HSE06 gives Cu$_2$CdIn$_2$Se$_5$ (Cm) ((001)-plane biaxial strain: -0.8%) a calculated lowest direct band-gap energy E$_{dir}$ of 0.623 eV, an E(ε) − E(0) of 0.703 meV/atom and a mean in-plane normal stress in the tension-positive convention of -0.554 GPa.

HSE06 predicts that HfW$_2$N (P4/nmm) has a volume per atom of 13.8 Å^3/atom.

r2SCAN+rVV10 gives TiAl(101) on Sr-ended SrMoO3(001) (cubic perovskite structure) (remark: this method failed its lab check) a W$_{sep}$ of 1.40 J/m2, a work of adhesion W$_{ad}$ (at most 2γ_metal) of 1.40 J/m2 and a Young's contact angle of 108 deg.

HSE06+D3 predicts that C4H12Si (Pnma) (at 6 GPa) has a calculated energy band gap of 8.01 eV.

HSE06 gives TlCaCo$_2$Br$_8$ (P$\bar{1}$) a size of the largest magnetic moment inside any cobalt atomic sphere of 2.63 Bohr magnetons and a size of the largest magnetic moment inside any bromine atomic sphere of 0.32 Bohr magnetons.

r2SCAN gives Na$_2$LiCuTe$_2$ (Ibam) a calculated energy band gap of 1.91 eV.

r2SCAN predicts that PuMg2As2 (P-3m1) has a magnetic moment of 1.20 μ_B/atom.

a fit to the RPA's screening (on r2SCAN's bands) gives LiZnCl$_3$ (Cmc2$_1$) an inverse screening radius of 1.27 Å⁻¹.

SOGGA gives Zr$_3$ScV$_4$Ge$_4$ (I4mm) an E$_f$ of -0.75 eV atom⁻¹.

r2SCAN predicts that La$_{14}$Ru$_3$Pt$_6$ (P3m1) has a per-atom electron population of the occupied La(5d) states of 2.1, an occupied La 5d band center relative to the Fermi level of -2.05 eV, a per-atom electron population of the occupied La(4f) states of 0.2, an occupied La 4f band center relative to the Fermi level of -2.12 eV, a per-atom electron population of the occupied Ru(4d) states of 7.4 and an occupied Ru 4d band center relative to the Fermi level of -2.07 eV.

r2SCAN predicts that Co2Ni3 (Fdd2) has an E$_f$ of 0.09 eV atom⁻¹.

self-consistent phonons (a learned potential corrected by r2SCAN, on DFT's structure as the potential relaxed it when warm) gives Ba$_3$AsP$_2$ (P$\bar{6}$2m) (temperature: 300) a lowest temperature of dynamical stability from SCPH with an r2SCAN-corrected MLIP of 0.0 K and an anharmonicity score at 300 K for classical nuclei from SCPH with an r²SCAN-corrected ML potential of 0.22.

r2SCAN+U gives BaCu$_2$(TeO$_3$)$_2$Cl$_2$ (P2$_1$) a distance between the nearest tellurium and oxygen atoms of 1.88 angstrom, a distance between the nearest copper and oxygen atoms of 1.93 angstrom, a distance between the nearest copper and chlorine atoms of 2.34 angstrom and a distance between the nearest barium and oxygen atoms of 2.58 angstrom.

PET-MAD-S 1.6 (machine-learned potential) gives Zr$_3$Pt$_2$ (P$\bar{3}$m1) (remark: doubtful: it relaxed to a cell whose proportions differ from the given one's by over 8%) a K$_0$ of 141 GPa.

r2SCAN+U+rVV10 gives In$_3$CrCl$_6$ (R$\bar{3}$c) a local magnetic moment on Cr of 2.77 Bohr magnetons.

r2SCAN with HSE06 band edges predicts that Cr$_\text{Cu}$ in Cu$_2$Ga$_2$SeS$_3$ (C2) has a ZPL position for electron capture by a center of charge +1 of 1.01 eV, a Franck–Condon relaxation energy on electron trapping by the +1 charge state of 0.18 eV, an average phonon energy for electron capture in charge state +1 of 26 meV, a S (Huang–Rhys, lower bound) for e⁻ capture at q = +1 of 6.9, a classical NMP barrier (e⁻ capture, initial charge state +1) of 0.97 eV and a vertical emission energy for radiative electron capture by the +1 state of 0.83 eV.

r2SCAN predicts that LiMnSb (P4/nmm) has an EFG tensor eigenvalue V$_{zz}$ for Li of -0.02 ×10²¹ V/m², a η of the EFG at Li of 0.00, a magnitude of the Li quadrupole coupling constant of 0.019 MHz, a highest pure quadrupole resonance frequency of lithium of 0.009 MHz, an EFG tensor eigenvalue V$_{zz}$ for Mn of 1.14 ×10²¹ V/m² and a η of the EFG at Mn of 0.00.

r2SCAN predicts that titanite-type CaSi2O5 (C2/c) has a 1D u$_{rms}$(Ca) at 298 K of 0.075 angstrom, a 1D u$_{rms}$(Si) at 298 K of 0.054 angstrom and a 1D u$_{rms}$(O) at 298 K of 0.068 angstrom.

r2SCAN gives K$_3$Al(PO$_4$)$_2$ (C2/m) an electron effective mass along [010] of 0.48 m_0, an effective electron mass at 10° to the a* axis of 0.50 m_0 and an electron effective mass at 10° from the c axis of 0.54 m_0.

r2SCAN gives NiRh4ZnIn2 (P4/mmm) a distance between the nearest nickel and rhodium atoms of 2.66 angstrom, a distance between the nearest rhodium and indium atoms of 2.66 angstrom and a distance between the nearest rhodium and zinc atoms of 2.69 angstrom.

HSE06 predicts that CdGa2SiO6 (C2/c) has a calculated energy band gap of 4.01 eV.

r2SCAN gives Y$_2$Tc$_2$C$_3$ (C2/m) a mass per unit volume of 6.79 g/cc, an energy above the lowest-energy combination of other phases of -55 meV/atom and an electronic density of states at the Fermi level N(E$_F$) of 0.36 per eV per atom.

HSE06 predicts that Ti$_5$TaO$_{12}$ (C2/m) has a maximum hole effective mass over all directions of 24 m_0, a density of states effective mass of holes of 3.2 m_0 and a N$_v$ at 300 K of 1.4e+20 cm^-3.

HSE06 gives Pd$_3$Cu (Pmm2) a calculated energy band gap of 0.00 eV.

optPBE-vdW gives NbSn$_3$Se$_6$Te$_2$ (P3m1) a density of states N(E) averaged over approximately E$_F$ ± 0.4 eV of 0.647 states/eV per atom.

r2SCAN with HSE06 band edges gives Li on Be's site in Zn4BeS5 (I-4m2) (in the growth that favours it most) (remark: further charges may be stable) a defect formation energy at mid-gap of -0.69 eV.

HSE06 gives Sb$_4$Te$_3$ (R$\bar{3}$m) a calculated fundamental gap including spin–orbit effects of 0.12 eV.

PBEsol gives Hf$_3$ZrO (P3m1) a modulus of rigidity of 48 GPa and an elastic modulus of 128 GPa.

r2SCAN gives SrRh2S6 (P-31m) a volume per atom of 20.0 Å^3/atom.

r2SCAN predicts that Pm$_4$N$_2$S$_3$ (C2/m) has an EFG tensor eigenvalue V$_{zz}$ for N of -1.78 ×10²¹ V/m², a η of the EFG at N of 0.14, a magnitude of the N quadrupole coupling constant of 0.877 MHz and a highest pure quadrupole resonance frequency of nitrogen of 0.688 MHz.

r2SCAN gives HfNbGe (I4/mmm) a mean atoms-in-molecules (AIM) charge on Hf of 1.39 e, a mean atoms-in-molecules (AIM) charge on Nb of 0.38 e and a mean atoms-in-molecules (AIM) charge on Ge of -1.77 e.

r2SCAN predicts that CaAu$_2$Si$_2$ (I4/mmm) has a K$_0$ of 104 GPa.